compound & space group & functional & effective mass of holes at an angle of 4° to [101] [mₑ] & hole eff. mass (b direction) [mₑ] & effective mass of holes at an angle of 16° to [10−1] [mₑ] \\
\hline
Bi2AlS4Cl & C2/m & r²SCAN+rVV10 & 0.47 & 0.55 & 4.8 \\